Computed values

- SrCoF6 [R-3]: r2SCAN+U shear modulus 9.8 GPa, Young's modulus 26.0 GPa, Poisson ratio 0.32, density 3.95 g/cm³, hydrostatic bulk modulus 24.2 GPa, universal anisotropy index 68